compound; symmetry; system; theory; remark; result
vanadium dioxide; Pnma; at 600 kelvin; r2SCAN+U; -; "κ_lat (a axis) 4.1 W/(m·K); b-axis lattice thermal conductivity 5.0 W/(m·K); κL,c 4.2 W/(m·K)"
SrGaPO; P63mc; at 600 kelvin; r²SCAN; -; "κ_lat (a axis) 5.7 W/(m·K); b-axis lattice thermal conductivity 5.7 W/(m·K); κL,c 3.4 W/(m·K)"
T2-MgAl2C2; -; at 600 kelvin; r²SCAN; -; "κ_lat (a axis) 10 W/(m·K); b-axis lattice thermal conductivity 10 W/(m·K); κL,c 7.0 W/(m·K)"
MgGaO(BO3); Pnma; at 600 K; r²SCAN; -; "κL 4.2 W/(m·K); lattice contribution to thermal conductivity in the isotopically pure limit 4.3 W/(m·K); lattice contribution to the thermal conductivity with 100 nm grains 3.3 W/(m·K); thermal diffusivity α (lattice only) 1.1 mm²/s; ρc_v 3.81 MJ/(m³ K); heat-capacity-weighted relative anharmonic linewidth (% of phonon frequency) 4.1"
Zr5Sb3S; P63/mcm; at 300 kelvin; r²SCAN; "metallic, and in good metals electrons carry most of the heat; the lattice part leaves out scattering by electrons, so may be too high"; "κL 3.6 W/(m·K); lattice contribution to thermal conductivity in the isotopically pure limit 3.8 W/(m·K); lattice contribution to the thermal conductivity with 100 nm grains 2.9 W/(m·K); thermal diffusivity α (lattice only) 1.9 mm²/s; ρc_v 1.87 MJ/(m³ K); heat-capacity-weighted relative anharmonic linewidth (% of phonon frequency) 1.2"
La6TeO12; R-3; at 300 kelvin; r²SCAN; -; "κ_lat (a axis) 4.1 W/(m·K); b-axis lattice thermal conductivity 4.1 W/(m·K); κL,c 5.2 W/(m·K)"
minrecordite CaZn(CO3)2; -; at 300 kelvin; r²SCAN; -; "κ_lat (a axis) 4.5 W/(m·K); b-axis lattice thermal conductivity 4.5 W/(m·K); κL,c 3.9 W/(m·K)"
NiZrTeO6; P-31c; at 300 kelvin; r2SCAN+U; -; "κ_lat (a axis) 4.6 W/(m·K); b-axis lattice thermal conductivity 4.6 W/(m·K); κL,c 4.0 W/(m·K)"